According to r2SCAN, NH4CsBr2 in I4_1/amd has a Bader volume averaged over Cs sites of 40.9 Å^3, a Bader volume averaged over N sites of 16.4 Å^3, a Bader volume averaged over H sites of 3.6 Å^3 and a Bader volume averaged over Br sites of 49.0 Å^3.

At the r2SCAN level, Cu4BaSbAs2 in P4/mmm shows a Bader volume averaged over Ba sites of 26.2 Å^3, a Bader volume averaged over Cu sites of 14.7 Å^3, a Bader volume averaged over Sb sites of 24.3 Å^3 and a Bader volume averaged over As sites of 25.3 Å^3.

At the r2SCAN level, Sr6MgZn in I4/mmm shows a Bader volume averaged over Sr sites of 41.1 Å^3, a Bader volume averaged over Mg sites of 57.6 Å^3 and a Bader volume averaged over Zn sites of 51.5 Å^3.

According to r2SCAN, Ta5NbC4 in C2/m has a Bader volume averaged over Ta sites of 14.7 Å^3, a Bader volume averaged over Nb sites of 10.4 Å^3 and a Bader volume averaged over C sites of 11.2 Å^3.

According to r2SCAN, Ga4InRhY in P4/mmm has a Bader volume averaged over Y sites of 15.3 Å^3, a Bader volume averaged over Rh sites of 20.0 Å^3, a Bader volume averaged over In sites of 23.8 Å^3 and a Bader volume averaged over Ga sites of 18.3 Å^3.

At the r²SCAN+rVV10 level, C8H12BGaIN4S2 in C2/m shows a Bader volume averaged over Ga sites of 16.4 Å^3, a Bader volume averaged over B sites of 2.5 Å^3, a Bader volume averaged over C sites of 9.3 Å^3, a Bader volume averaged over N sites of 11.4 Å^3, a Bader volume averaged over H sites of 7.2 Å^3 and a Bader volume averaged over S sites of 28.6 Å^3.

According to r2SCAN, CaBa14Na14N6 in Fm-3m has a Bader volume averaged over Na sites of 50.4 Å^3, a Bader volume averaged over Ba sites of 42.7 Å^3, a Bader volume averaged over Ca sites of 11.6 Å^3 and a Bader volume averaged over N sites of 20.8 Å^3.

At the r2SCAN level, Ir6RhNi in P4/mmm shows a Bader volume averaged over Ni sites of 9.5 Å^3, a Bader volume averaged over Rh sites of 12.5 Å^3 and a Bader volume averaged over Ir sites of 14.7 Å^3.

At the r²SCAN+U level, Ni15O28 in P1 shows a Bader volume averaged over Ni sites of 7.0 Å^3 and a Bader volume averaged over O sites of 12.4 Å^3.

At the r²SCAN+rVV10 level, C10H10Cl4CuN2S in P-1 shows a Bader volume averaged over N sites of 13.2 Å^3, a Bader volume averaged over H sites of 5.0 Å^3, a Bader volume averaged over Cu sites of 12.9 Å^3, a Bader volume averaged over C sites of 10.2 Å^3, a Bader volume averaged over S sites of 25.0 Å^3 and a Bader volume averaged over Cl sites of 31.2 Å^3.

At the r2SCAN level, Al5AuPtSr in Imm2 shows a Bader volume averaged over Sr sites of 18.8 Å^3, a Bader volume averaged over Pt sites of 39.2 Å^3, a Bader volume averaged over Au sites of 37.3 Å^3 and a Bader volume averaged over Al sites of 11.7 Å^3.

At the r2SCAN level, PuNi3-type Ni3Y shows a Bader volume averaged over Y sites of 14.3 Å^3 and a Bader volume averaged over Ni sites of 14.1 Å^3.

According to r²SCAN+rVV10, Hg2P2Se6 in C2/c has a Bader volume averaged over Hg sites of 23.7 Å^3, a Bader volume averaged over P sites of 15.0 Å^3 and a Bader volume averaged over Se sites of 29.5 Å^3.

At the r2SCAN level, Pt2MoGe2Si in Pmc2_1 shows a Bader volume averaged over Mo sites of 14.7 Å^3, a Bader volume averaged over Pt sites of 19.0 Å^3, a Bader volume averaged over Ge sites of 14.0 Å^3 and a Bader volume averaged over Si sites of 12.1 Å^3.

According to r2SCAN, RhInSr3O6 in R-3c has a Bader volume averaged over Sr sites of 16.0 Å^3, a Bader volume averaged over In sites of 13.3 Å^3, a Bader volume averaged over Rh sites of 11.4 Å^3 and a Bader volume averaged over O sites of 13.4 Å^3.

At the r2SCAN level, NbMo2 in Fmmm shows a Bader volume averaged over Nb sites of 15.5 Å^3 and a Bader volume averaged over Mo sites of 16.7 Å^3.

At the r²SCAN+rVV10 level, ZrNp3Rb3S8 in R-3m shows a Bader volume averaged over Rb sites of 28.0 Å^3, a Bader volume averaged over Np sites of 21.2 Å^3, a Bader volume averaged over Zr sites of 13.0 Å^3 and a Bader volume averaged over S sites of 32.5 Å^3.

At the r2SCAN level, Ru2LaSrSi2 in P4mm shows a Bader volume averaged over Sr sites of 21.9 Å^3, a Bader volume averaged over La sites of 28.4 Å^3, a Bader volume averaged over Ru sites of 19.5 Å^3 and a Bader volume averaged over Si sites of 22.9 Å^3.

At the r2SCAN level, TaMnRu2 in Fm-3m shows a Bader volume averaged over Ta sites of 13.0 Å^3, a Bader volume averaged over Mn sites of 10.6 Å^3 and a Bader volume averaged over Ru sites of 17.7 Å^3.

At the r2SCAN level, LaPtGe2 in Immm shows a Bader volume averaged over La sites of 21.3 Å^3, a Bader volume averaged over Pt sites of 23.2 Å^3 and a Bader volume averaged over Ge sites of 19.5 Å^3.

At the r²SCAN+rVV10 level, YPSe2S2 in P-1 shows a Bader volume averaged over Y sites of 14.9 Å^3, a Bader volume averaged over P sites of 12.4 Å^3, a Bader volume averaged over Se sites of 32.1 Å^3 and a Bader volume averaged over S sites of 28.5 Å^3.

At the r2SCAN level, Cu2Sc3 in P4/mmm shows a Bader volume averaged over Sc sites of 14.9 Å^3 and a Bader volume averaged over Cu sites of 23.5 Å^3.

According to r2SCAN, CeNa6O5 in I4mm has a Bader volume averaged over Na sites of 8.9 Å^3, a Bader volume averaged over Ce sites of 17.4 Å^3 and a Bader volume averaged over O sites of 19.7 Å^3.

At the r2SCAN level, Zn8Ir4Y in I4/mmm shows a Bader volume averaged over Y sites of 15.0 Å^3, a Bader volume averaged over Ir sites of 20.5 Å^3 and a Bader volume averaged over Zn sites of 13.1 Å^3.